DFT results

Compound, Space group, Functional, Result
Pt5Ag3, R-3m, PBEsol, "volume of the conventional unit cell (hexagonal axes, 24 atoms) 370.6 Å³"
AlPO4, "I-4, #82", r²SCAN, unit cell volume 637.4 Å³; number of formula units Z 8; volume per atom 13.28 Å³
CuZn2GaS4, I-42m, r²SCAN, unit cell volume (Z = 2) 305.1 Å³
K2PtCl6-type Rb2MoCl6, -, r²SCAN, cell volume V 1007 Å³; number of formula units Z 4